Simulation summary

compound; symmetry; method; result
AuLaSn; F-43m, cubic; MS2; "unit cell volume 328.9 Å³; number of atoms in the cell 12; volume per atom 27.41 Å³"
AlSSi; R-3m, rhombohedral; r2SCAN+rVV10; volume of the unit cell (hexagonal axes, 18 atoms) 384.5 Å³
Al3Bi8Ga5; R3m, rhombohedral; PET-OMAD-S (machine-learned potential); "conventional cell volume (hexagonal axes) 1527 Å³; number of atoms in the cell 48"
O8Ti3Zr; P-4m2, tetragonal; GFN1-xTB (tight binding); cell volume V (12 atoms) 131.5 Å³
MoSeTe; P6_3mc, hexagonal; PBE+D3(BJ); unit-cell volume (Z = 2) 130.8 Å³
potassium trifluoroargentate(II) (KAgF3); Pnma, orthorhombic; r2SCAN; "conventional cell volume 321.6 Å³; number of formula units Z 4"
Ga2I8Ra; C2/m, monoclinic; r2SCAN+rVV10; cell volume (22 atoms) 968.7 Å³
calcium scandate (CaSc2O4); Pnma, orthorhombic; PET-OMat-S (machine-learned potential); unit cell volume (28 atoms) 337.3 Å³
Heusler TiRu2Al; Fm-3m; HSEsol+SOC; "unit-cell volume 215.0 Å³; number of atoms in the cell 16"
Ga2MgPd4; Cc, monoclinic; r2SCAN; cell volume V (28 atoms) 428.1 Å³
AgAl2CuTe4; P1, triclinic; r2SCAN; "cell volume 466.7 Å³; number of atoms in the cell 16"
AlGaHgS4; I-4, tetragonal; PBEsol; cell volume V (14 atoms) 309.8 Å³
rock-salt yttrium antimonide; -; r2SCAN; "unit-cell volume 239.7 Å³; number of formula units Z 4"
Cu2NV3; P4_132, cubic; r2SCAN; "unit cell volume (24 atoms) 266.2 Å³; volume per atom 11.09 Å³"
CdGeO7Si2; C2, monoclinic; SevenNet-0 (machine-learned potential); "unit-cell volume 247.6 Å³; number of atoms in the cell 22"
Cr3Rh4; I4/mmm, tetragonal; PBEsol; "unit cell volume 176.8 Å³; number of formula units Z 2"
MgZn5Se4Te2; P31m; SevenNet-l3i5 (machine-learned potential); "cell volume V 315.1 Å³; number of atoms in the cell 12"
CaTe4Y2; P2/m, monoclinic; r2SCAN+rVV10; "conventional cell volume (Z = 1) 239.3 Å³; volume per atom 34.18 Å³"
BeTe2Zn; P-4m2, tetragonal; PET-OMAD-S (machine-learned potential); "unit-cell volume (Z = 1) 99.86 Å³; volume per atom 24.96 Å³"
I6PRb; C2/m, monoclinic; HSE12; unit cell volume (Z = 2) 789.6 Å³
GaAlCl4; P21/c; r2SCAN; conventional cell volume (24 atoms) 656.9 Å³
zinc silicon nitride (ZnSiN2); R3m, rhombohedral; r2SCAN; volume of the unit cell (hexagonal axes, 12 atoms) 125.4 Å³
AuCsHg2Si2Te6; P2/c, monoclinic; r2SCAN+rVV10; "cell volume 858.7 Å³; number of atoms in the cell 24"
lithium hexahydridoplatinate(IV) (Li2PtH6); Fm-3m, cubic; OFR2; "volume of the unit cell 288.9 Å³; number of formula units Z 4"